Compound & Theory & Remark & Result \\
\hline
B1 CdO(100) on a rhombohedral InSe(0001) substrate & r²SCAN+rVV10 & - & ideal work of separation 0.49 J m-2; shortest distance across the interface 2.93 Å; interface dipole 0.25 eV \\
hexagonal V$_2$AlC(0001) on a hexagonal BN(0001) substrate & r²SCAN+rVV10 & this method failed a lab check: work of separation & ideal work of separation 0.931 J m-2 \\
tetragonal AgAlS$_2$(101) on a rhombohedral BaTiO$_3$(11$\bar{2}$0) substrate & r²SCAN+rVV10 & - & ideal work of separation 0.977 J m-2; shortest distance across the interface 1.75 Å; interface dipole 1.10 eV \\
cubic SrS(100) on a cubic BAs(100) substrate & r²SCAN+rVV10 & - & ideal work of separation 0.787 J m-2; shortest distance across the interface 1.94 Å; interface dipole -1.82 eV \\
Fm-3m Ni(110) on Fm-3m ZrO2(110), fit 2 & r²SCAN+rVV10 & this method failed a lab check: work of separation & ideal work of separation 2.63 J m-2 \\
ε-GaSe(0001) on a hexagonal ZnO(0001)A substrate & r²SCAN+rVV10 & - & ideal work of separation 0.467 J m-2; shortest distance across the interface 2.85 Å; interface dipole -0.678 eV \\
layered LiNbO$_2$(0001) on an orthorhombic As$_2$O$_5$(101) substrate & r²SCAN+rVV10 & - & ideal work of separation 2.01 J m-2; shortest distance across the interface 1.81 Å; interface dipole -3.91 eV \\
Pm-3m LaAlO3(110) on F-43m GaP(110) & r²SCAN+rVV10 & - & ideal work of separation 1.62 J m-2; shortest distance across the interface 1.96 Å; interface dipole -1.86 eV \\
rhombohedral BaGeF$_6$(11$\bar{2}$0) on an orthorhombic CaB$_2$O$_4$(101) substrate & r²SCAN+rVV10 & - & ideal work of separation 0.45 J m-2; shortest distance across the interface 2.19 Å; interface dipole -0.23 eV \\
Fd-3m YPt2(111) on Pmn21 Te2SO7(110) & r²SCAN+rVV10 & this method failed a lab check: work of separation & ideal work of separation 3.16 J m-2 \\
Mg(0001)/W$_2$C(111) interface & r²SCAN+rVV10 & - & ideal work of separation 2.38 J m-2; interfacial work of adhesion (bounded above by 2γ of the metal) 1.33 J m-2; equilibrium contact angle 0 °; vertical distance across the interface 1.75 Å \\
Ta(110)/Ta-terminated Ta$_2$B(001) interface & r²SCAN+rVV10 & - & ideal work of separation 4.90 J m-2; interfacial work of adhesion (bounded above by 2γ of the metal) 4.90 J m-2; equilibrium contact angle 45 °; vertical distance across the interface 2.45 Å \\
HgPSe$_3$ homobilayer & r²SCAN+rVV10 & this method failed a lab check: work of separation & W$_{sep}$ 0.277 J m-2 \\
cubic RbF(100) on a cubic Sc$_2$O$_3$(110) substrate & r²SCAN+rVV10 & - & ideal work of separation 0.819 J m-2; shortest distance across the interface 2.08 Å; interface dipole -2.28 eV \\
Ag(001) on Ta-ended Ta2N(0001) (ε-Fe2N structure) & r²SCAN+rVV10 & - & ideal work of separation 3.25 J m-2; interfacial work of adhesion (bounded above by 2γ of the metal) 2.59 J m-2; equilibrium contact angle 0 °; vertical distance across the interface 2.25 Å \\
tetragonal MgF$_2$(110) on a high-temperature BaSiO$_3$(001) substrate, fit 2 & r²SCAN+rVV10 & - & ideal work of separation 0.654 J m-2; shortest distance across the interface 1.97 Å; interface dipole 1.96 eV \\
cubic PrB$_6$(111) on a Fe2P-type Pd$_2$Si(0001) substrate & r²SCAN+rVV10 & - & ideal work of separation 2.16 J m-2; shortest distance across the interface 2.17 Å; CPD -0.30 eV \\
cubic V$_3$Sb(100) on a monoclinic HfZrO$_4$(001) [ferroelectric hafnia (100)] substrate & r²SCAN+rVV10 & this method failed a lab check: work of separation & ideal work of separation 2.47 J m-2 \\
hexagonal Tm(0001) on a tetragonal MoSi$_2$(110) substrate & r²SCAN+rVV10 & - & ideal work of separation 3.62 J m-2; shortest distance across the interface 2.72 Å; CPD -0.57 eV \\
cubic ScPd$_3$(100) on a half-Heusler TmNiSb(100) substrate & r²SCAN+rVV10 & this method failed a lab check: work of separation & ideal work of separation 2.90 J m-2 \\
hexagonal BN(0001) on a monoclinic B$_4$C(010) substrate & r²SCAN+rVV10 & - & ideal work of separation 0.26 J m-2; shortest distance across the interface 3.01 Å; interface dipole -0.28 eV \\
I41/amd Mo2N(100) on I4/mmm WSi2(101) & r²SCAN+rVV10 & - & ideal work of separation 3.14 J m-2; shortest distance across the interface 2.38 Å; CPD -1.16 eV \\
CaF2-type NiSi$_2$(111) on a tetragonal InBi(001) substrate, fit 2 & r²SCAN+rVV10 & - & ideal work of separation 0.656 J m-2; shortest distance across the interface 2.74 Å; CPD 0.361 eV \\
I4/mmm In(101) on Cmcm CaAg(001) & r²SCAN+rVV10 & - & ideal work of separation 1.59 J m-2; shortest distance across the interface 2.80 Å; CPD 0.76 eV \\